Task: estimate the DFT (r2SCAN) result for Au3Sb [Pmmn, no. 59].
Answer: average Au Bader charge -0.22 e and average Sb Bader charge 0.66 e

Task: estimate the DFT (r2SCAN) result for MgRhSn4 [I4/mcm, no. 140].
Answer: average Mg Bader charge 1.56 e, average Rh Bader charge -1.10 e and average Sn Bader charge -0.12 e

Task: estimate the DFT (r2SCAN) result for Ta3AuC2 [P63/mmc, no. 194].
Answer: average Ta Bader charge 1.73 e, average Au Bader charge -1.15 e and average C Bader charge -2.03 e

Q: What does DFT (r2SCAN) give for CaPb2PtO6 [Cmmm, no. 65]?
A: The average Ca Bader charge is 1.63 e, the average Pb Bader charge is 2.04 e, the average Pt Bader charge is 0.98 e and the average O Bader charge is -1.11 e.